Ba4SeSH4 [#65] / HSE06 / average distance from S to its 8 nearest neighbors 3.446 Å